Computed values

With r²SCAN, we obtain for TaRhPdPt [I-4m2] an ε2^inter(3 eV) of 31 and an ε2^inter(5 eV) of 9.8.